Simulation summary

compound & space group & system & functional & remark & calculated band gap E$_{g}$ [eV] \\
\hline
Sc$_{2}$Se & P6$_{3}$mc, No. 186 & - & HSE & - & 0.00 \\
Sr$_{4}$PbO$_{6}$ & R-3c, No. 167 & - & r²SCANh & - & 3.42 \\
Nb$_{3}$Si$_{2}$ & P4/mbm, No. 127 & (1 0 1) surface plane, 7.7 Å film & r²SCAN & - & 0.00 \\
hexagonal TbH$_{3}$ & - & - & HSE & 4f levels left out & 0.27 \\